Within DFT-r2SCAN, Sc3GaCN (space group P-3m1, #164) is found to have a ΔE_hull of 115 meV/atom, an atomisation energy per atom of 5.63 eV per atom, a density of states at the Fermi energy of 0.44 per eV per atom, a bare Sommerfeld coefficient of 6.18 mJ/(mol K²) and a density of 4.24 g/cm^3.
Sc2ZnN (space group Cmcm, #63) was studied in DFT-r2SCAN, where its ΔE_hull equals 56 meV/atom, its atomisation energy per atom equals 4.82 eV per atom, its density of states at the Fermi energy equals 0.44 per eV per atom, its bare Sommerfeld coefficient equals 4.12 mJ/(mol K²) and its density equals 4.67 g/cm^3.
TiMnNi2Ir2Al2 (space group P-4m2, #115) was studied in DFT-r2SCAN, where its ΔE_hull equals 33 meV/atom, its atomisation energy per atom equals 5.59 eV per atom, its density of states at the Fermi energy equals 0.39 per eV per atom, its bare Sommerfeld coefficient equals 7.36 mJ/(mol K²), its density equals 10.31 g/cm^3 and its E_form (SOC) equals -0.749 eV per atom.
Within DFT-r2SCAN, NiRh3As2 (space group Ibam) is found to have a ΔE_hull of 85 meV/atom, an atomisation energy per atom of 4.84 eV per atom, a density of states at the Fermi energy of 0.44 per eV per atom, a bare Sommerfeld coefficient of 6.18 mJ/(mol K²) and a density of 10.24 g/cm^3.
Within DFT-r2SCAN, Mn4Pd5In (space group Pmmm, #47) is found to have a ΔE_hull of 16 meV/atom, an atomisation energy per atom of 4.12 eV per atom, a density of states at the Fermi energy of 0.21 per eV per atom, a bare Sommerfeld coefficient of 5.1 mJ/(mol K²) and a density of 9.41 g/cm^3.
Within r²SCAN+U, NiPdO3 (space group Imm2, #44) is found to have a ΔE_hull of 123 meV/atom, a density of states at the Fermi energy of 0.05 per eV per atom, a bare Sommerfeld coefficient of 0.60 mJ/(mol K²) and a density of 6.45 g/cm^3.
Zr4BN3 (space group Pm-3m, #221) was studied in DFT-r2SCAN, where its ΔE_hull equals 21 meV/atom, its atomisation energy per atom equals 7.08 eV per atom, its density of states at the Fermi energy equals 0.30 per eV per atom, its bare Sommerfeld coefficient equals 5.60 mJ/(mol K²) and its density equals 6.87 g/cm^3.
K2Ag2TeSe4 (space group C2/m, #12) was studied in r²SCAN+rVV10, where its ΔE_hull equals 43 meV/atom, its atomisation energy per atom equals 2.95 eV per atom, its density of states at the Fermi energy equals 0.10 per eV per atom, its bare Sommerfeld coefficient equals 2.07 mJ/(mol K²), its density equals 5.18 g/cm^3 and its E_form (SOC) equals -0.556 eV per atom.
Within DFT-r2SCAN, Mg8IrBi2 (space group C2/m, #12) is found to have a ΔE_hull of 89 meV/atom, an atomisation energy per atom of 2.51 eV per atom, a density of states at the Fermi energy of 0.28 per eV per atom, a bare Sommerfeld coefficient of 7.2 mJ/(mol K²), a density of 5.32 g/cm^3 and an E_form (SOC) of -0.178 eV per atom.
CaCo2Ga2B (space group P4/mmm, #123) was studied in DFT-r2SCAN, where its ΔE_hull equals 57 meV/atom, its atomisation energy per atom equals 4.24 eV per atom, its density of states at the Fermi energy equals 0.31 per eV per atom, its bare Sommerfeld coefficient equals 4.38 mJ/(mol K²) and its density equals 6.03 g/cm^3.
AlIr2O6 (space group P321, #150) was studied in DFT-r2SCAN, where its ΔE_hull equals 56 meV/atom, its atomisation energy per atom equals 5.39 eV per atom, its density of states at the Fermi energy equals 0.44 per eV per atom, its bare Sommerfeld coefficient equals 9.27 mJ/(mol K²), its density equals 9.49 g/cm^3 and its E_form (SOC) equals -1.542 eV per atom.
Within DFT-r2SCAN, Y2IrAu (space group Fm-3m, #225) is found to have a ΔE_hull of 31 meV/atom, an atomisation energy per atom of 5.58 eV per atom, a density of states at the Fermi energy of 0.51 per eV per atom, a bare Sommerfeld coefficient of 4.76 mJ/(mol K²), a density of 11 g/cm^3 and an E_form (SOC) of -0.880 eV per atom.
Within DFT-r2SCAN, MgAu7 (space group Fm-3m, #225) is found to have a ΔE_hull of 31 meV/atom, an atomisation energy per atom of 3.39 eV per atom, a density of states at the Fermi energy of 0.32 per eV per atom, a bare Sommerfeld coefficient of 6.08 mJ/(mol K²), a density of 16.69 g/cm^3 and an E_form (SOC) of -0.183 eV per atom.
Rb3Zn2F8 (space group R-3m) was studied in DFT-r2SCAN, where its ΔE_hull equals 114 meV/atom, its atomisation energy per atom equals 3.48 eV per atom, its density of states at the Fermi energy equals 0.91 per eV per atom, its bare Sommerfeld coefficient equals 27.8 mJ/(mol K²) and its density equals 3.86 g/cm^3.
Within DFT-r2SCAN, FeNiP (space group P4/nmm) is found to have a ΔE_hull of 31 meV/atom, an atomisation energy per atom of 4.64 eV per atom, a density of states at the Fermi energy of 0.29 per eV per atom, a bare Sommerfeld coefficient of 2.04 mJ/(mol K²) and a density of 7.08 g/cm^3.
MgAg8Al2 (space group C2/m, #12) was studied in DFT-r2SCAN, where its ΔE_hull equals 16 meV/atom, its atomisation energy per atom equals 2.97 eV per atom, its density of states at the Fermi energy equals 0.24 per eV per atom, its bare Sommerfeld coefficient equals 6.3 mJ/(mol K²) and its density equals 8.43 g/cm^3.
Within DFT-r2SCAN, ScCo2ZnGe2 (space group P-3m1, #164) is found to have a ΔE_hull of 54 meV/atom, an atomisation energy per atom of 4.13 eV per atom, a density of states at the Fermi energy of 0.54 per eV per atom, a bare Sommerfeld coefficient of 7.68 mJ/(mol K²) and a density of 7.19 g/cm^3.
Y2WIr3 (space group P63/mmc) was studied in DFT-r2SCAN, where its ΔE_hull equals 0.0 meV/atom, its atomisation energy per atom equals 7.01 eV per atom, its density of states at the Fermi energy equals 0.81 per eV per atom, its bare Sommerfeld coefficient equals 11.40 mJ/(mol K²), its density equals 14.21 g/cm^3 and its E_form (SOC) equals -0.752 eV per atom.
YPu2Br6 (space group C2/m, #12) was studied in r²SCAN+rVV10, where its ΔE_hull equals 43 meV/atom, its atomisation energy per atom equals 4.11 eV per atom, its density of states at the Fermi energy equals 0.53 per eV per atom, its bare Sommerfeld coefficient equals 11.34 mJ/(mol K²), its density equals 6.30 g/cm^3 and its E_form (SOC) equals -1.767 eV per atom.
Within DFT-r2SCAN, Ca2Co3Rh2B4 (space group Fmmm, #69) is found to have a ΔE_hull of 51 meV/atom, an atomisation energy per atom of 5.33 eV per atom, a density of states at the Fermi energy of 0.40 per eV per atom, a bare Sommerfeld coefficient of 10.2 mJ/(mol K²) and a density of 6.37 g/cm^3.
HfVSe4 (space group C2/m, #12) was studied in r²SCAN+rVV10, where its ΔE_hull equals 61 meV/atom, its atomisation energy per atom equals 4.88 eV per atom, its density of states at the Fermi energy equals 0.25 per eV per atom, its bare Sommerfeld coefficient equals 3.48 mJ/(mol K²), its density equals 6.43 g/cm^3 and its E_form (SOC) equals -1.144 eV per atom.
Within r²SCAN+rVV10, K4Ce3HfSe8 (space group R-3m) is found to have a ΔE_hull of 41 meV/atom, an atomisation energy per atom of 4.67 eV per atom, a density of states at the Fermi energy of 0.46 per eV per atom, a bare Sommerfeld coefficient of 17.4 mJ/(mol K²), a density of 4.88 g/cm^3 and an E_form (SOC) of -1.857 eV per atom.
Y2MgPt4Ge3 (space group P-4m2, #115) was studied in DFT-r2SCAN, where its ΔE_hull equals 57 meV/atom, its atomisation energy per atom equals 5.40 eV per atom, its density of states at the Fermi energy equals 0.63 per eV per atom, its bare Sommerfeld coefficient equals 14.8 mJ/(mol K²), its density equals 10.76 g/cm^3 and its E_form (SOC) equals -0.957 eV per atom.
Within r²SCAN+U, K3NiNp2O9 (space group P-3m1, #164) is found to have a ΔE_hull of 66 meV/atom, a density of states at the Fermi energy of 0.74 per eV per atom, a bare Sommerfeld coefficient of 26.4 mJ/(mol K²), a density of 6.27 g/cm^3 and an E_form (SOC) of -2.551 eV per atom.
ScZrTe3 (space group C2/m) was studied in r²SCAN+rVV10, where its ΔE_hull equals 76 meV/atom, its atomisation energy per atom equals 4.73 eV per atom, its density of states at the Fermi energy equals 0.49 per eV per atom, its bare Sommerfeld coefficient equals 5.85 mJ/(mol K²), its density equals 6.00 g/cm^3 and its E_form (SOC) equals -1.176 eV per atom.
TiAl28 (space group I-43m, #217) was studied in DFT-r2SCAN, where its ΔE_hull equals 90 meV/atom, its atomisation energy per atom equals 3.60 eV per atom, its density of states at the Fermi energy equals 0.49 per eV per atom, its bare Sommerfeld coefficient equals 33.6 mJ/(mol K²) and its density equals 2.83 g/cm^3.
Within DFT-r2SCAN, Pu2RuPt3Si4 (space group P-4m2) is found to have a ΔE_hull of 0.0 meV/atom, an atomisation energy per atom of 5.87 eV per atom, a density of states at the Fermi energy of 0.58 per eV per atom, a bare Sommerfeld coefficient of 13.7 mJ/(mol K²), a density of 12.43 g/cm^3 and an E_form (SOC) of -1.019 eV per atom.
Within DFT-r2SCAN, Zr2Bi (space group C2/m, #12) is found to have a ΔE_hull of 49 meV/atom, an atomisation energy per atom of 4.92 eV per atom, a density of states at the Fermi energy of 0.46 per eV per atom, a bare Sommerfeld coefficient of 3.21 mJ/(mol K²), a density of 8.88 g/cm^3 and an E_form (SOC) of -0.339 eV per atom.
Within DFT-r2SCAN, Sr3Pd2 (space group P4/mbm, #127) is found to have a ΔE_hull of 41 meV/atom, an atomisation energy per atom of 3.21 eV per atom, a density of states at the Fermi energy of 0.20 per eV per atom, a bare Sommerfeld coefficient of 2.40 mJ/(mol K²) and a density of 5.25 g/cm^3.
V2PTe2 (space group R-3m, #166) was studied in r²SCAN+rVV10, where its ΔE_hull equals 102 meV/atom, its atomisation energy per atom equals 4.28 eV per atom, its density of states at the Fermi energy equals 0.40 per eV per atom, its bare Sommerfeld coefficient equals 4.70 mJ/(mol K²), its density equals 6.05 g/cm^3 and its E_form (SOC) equals -0.597 eV per atom.
Within r²SCAN+rVV10, NaAg2NpCl8 (space group P-1, #2) is found to have a ΔE_hull of 59 meV/atom, an atomisation energy per atom of 3.39 eV per atom, a density of states at the Fermi energy of 0.28 per eV per atom, a bare Sommerfeld coefficient of 7.8 mJ/(mol K²), a density of 4.07 g/cm^3 and an E_form (SOC) of -1.484 eV per atom.
Y5Pd2Te (space group I4/mcm) was studied in DFT-r2SCAN, where its ΔE_hull equals 32 meV/atom, its atomisation energy per atom equals 4.73 eV per atom, its density of states at the Fermi energy equals 0.78 per eV per atom, its bare Sommerfeld coefficient equals 14.64 mJ/(mol K²), its density equals 6.30 g/cm^3 and its E_form (SOC) equals -0.843 eV per atom.